Calculated properties

Compound, Space group, Functional, "Volume of the conventional unit cell (hexagonal axes, 30 atoms) [Å³]"
rhombohedral In₄AlP₂As₃, R3m, r²SCAN+D3(BJ), 775.1